Task: estimate the HSE06 result for BaSrTe4 (P4/nbm).
Answer: calculated least direct gap 1.70 eV, calculated band gap with spin-orbit coupling 0.94 eV and calculated least direct gap with spin-orbit coupling 1.64 eV

Q: What does HSE06 give for rhombohedral cadmium cyanamide (R-3m, rhombohedral)?
A: The calculated least direct gap is 3.75 eV.

Task: estimate the HSE06 result for CsSmP4O12 (P21/c) (remark: 4f levels left out).
Answer: calculated least direct gap 7.60 eV

Task: estimate the HSE06 result for monoclinic C6H8KNO4 (C2/c, monoclinic).
Answer: calculated least direct gap 4.14 eV and calculated band gap with spin-orbit coupling 4.12 eV

Task: estimate the HSE06 result for triclinic C9H10BrIO (P-1, triclinic).
Answer: calculated least direct gap 3.65 eV, calculated band gap with spin-orbit coupling 3.61 eV and calculated least direct gap with spin-orbit coupling 3.65 eV

Task: estimate the HSE06 result for trigonal KTlPaBr6 (P-31c, trigonal).
Answer: calculated least direct gap 3.32 eV

Q: What does HSE06 give for monoclinic tin(II) metaphosphate (P21/c, monoclinic)?
A: The calculated least direct gap is 5.68 eV, the calculated band gap with spin-orbit coupling is 5.51 eV and the calculated least direct gap with spin-orbit coupling is 5.65 eV.

Q: What does r2SCAN give for 27H-silicon carbide (P3m1, trigonal)?
A: The calculated least direct gap is 3.49 eV.
Experiment gives SiC (cubic, F-43m) a smallest direct gap of 6.0 eV (300 K).